DFT results

Cu3AsS4 (P-43m), electron transport; HSE06 + spin-orbit coupling; Seebeck coefficient (1e+18 cm⁻³ doping, 300 K): 35 μV/K; Seebeck coefficient (1e+19 cm⁻³ doping, 300 K): 34 μV/K; Seebeck coefficient (1e+20 cm⁻³ doping, 300 K): 30 μV/K; Seebeck coefficient (1e+21 cm⁻³ doping, 300 K): -9 μV/K
KTl2ReCl8 (P2/m); HSE06 hybrid DFT; calculated energy gap for one spin direction: 1.99 eV
ZrP2 (I4/mcm); r2SCAN meta-GGA; Drude plasma frequency: 3.22 eV; rms electron group velocity at EF: 6.98 ×10⁵ m/s; ρ0 × λ: 33.6 ×10⁻¹⁶ Ω m²; plasma frequency along the direction where it is lowest: 2.95 eV; largest principal plasma frequency: 3.69 eV; electrical resistivity times electron mean free path (ρ·λ) for transport along the best axis: 26.2 ×10⁻¹⁶ Ω m²
Co4AgGa5 (P4/mmm); r2SCAN meta-GGA; per-atom electron population of the occupied Ga(4p) states: 2.4; gallium 4p band centre (filled states only, Fermi level at zero): -4.59 eV
Ca2MgScSe4 (P2/m); r2SCAN meta-GGA; C44: 48.2 GPa; C55: 46.9 GPa; C66: 41.5 GPa; C15: -8.6 GPa; C25: 10.0 GPa; C35: 1.4 GPa
stannite Cu2ZnGeSe4, Cu-on-Zn antisite defect (Cu_Zn); r2SCAN with HSE06 band edges; unpaired-spin count for q = 0: 1; unpaired-spin count for q = -1: 0.00
ZrTa5B6 (C2/m), -2% biaxial strain in the (001) plane; r2SCAN meta-GGA; mean density of states in a window of roughly ±0.4 eV centred on EF: 0.185 states/eV per atom; strain energy: 16.52 meV per atom; mean in-plane normal stress in the tension-positive convention: -10.79 GPa
SnS2 (0001) covered by Ta (110); r2SCAN+rVV10 with HSE06 band edges (remark: this method failed a lab check: a barrier's change between two metals on one substrate); Schottky barrier height for electrons: 0.832 eV; Schottky barrier height for holes: 1.45 eV